Crystal  Symmetry  Functional  Result
NiCu  P4/nmm  EAM (force field)  conventional cell volume (4 atoms) 45.90 Å³
GaScYN₃  Imm2  PET-MAD-S 1.6+D3(BJ) (machine-learned potential)  unit cell volume 141.7 Å³; number of atoms in the cell 12; volume per atom 11.81 Å³